We ran r2SCAN with spin–orbit coupling on holes in Cs2NaInF6 (space group Fm-3m) (remark: The holes are so heavy that they may hop rather than move in bands, which the calculation assumes) and found that its Seebeck coefficient at 600 K (doping 1e+18 per cm³) is 920 μV/K, its Seebeck coefficient at 600 K (doping 1e+19 per cm³) is 721 μV/K, its Seebeck coefficient at 600 K (doping 1e+20 per cm³) is 523 μV/K and its Seebeck coefficient at 600 K (doping 1e+21 per cm³) is 327 μV/K. We ran r2SCAN with spin–orbit coupling on n-type carriers in monoclinic C7H2Ag2O6 (space group C2/c) (remark: The electrons are so heavy that they may hop rather than move in bands, which the calculation assumes) and found that its Seebeck coefficient at 600 K (doping 1e+18 per cm³) is -810 μV/K, its Seebeck coefficient at 600 K (doping 1e+19 per cm³) is -612 μV/K, its Seebeck coefficient at 600 K (doping 1e+20 per cm³) is -413 μV/K and its Seebeck coefficient at 600 K (doping 1e+21 per cm³) is -211 μV/K. When holes in hexagonal ThRh2 (space group P63/mmc) is calculated with r2SCAN with spin–orbit coupling (remark: The undoped crystal's own electrons and holes change the coefficient by 10 μV/K or more up to 10²¹ per cm³ at 300 K, up to 10²¹ at 600 K and up to 10²¹ at 900 K, and the second set's often at heavier doping and lower temperature too. Those values, of which some even have their sign reversed, hang on the overlap, and on giving electrons and holes the same relaxation time. HSE06 gives these bands no gap), the Seebeck coefficient at 600 K (doping 1e+18 per cm³) is -5 μV/K, the Seebeck coefficient at 600 K (doping 1e+19 per cm³) is -5 μV/K, the Seebeck coefficient at 600 K (doping 1e+20 per cm³) is -3 μV/K and the Seebeck coefficient at 600 K (doping 1e+21 per cm³) is 12 μV/K. We ran r2SCAN with spin–orbit coupling on n-type carriers in trigonal ordered Cd0.5Zn0.5Se0.5S0.5 (space group P3m1) and found that its Seebeck coefficient at 600 K (doping 1e+18 per cm³) is -341 μV/K, its Seebeck coefficient at 600 K (doping 1e+19 per cm³) is -161 μV/K and its Seebeck coefficient at 600 K (doping 1e+20 per cm³) is -51 μV/K.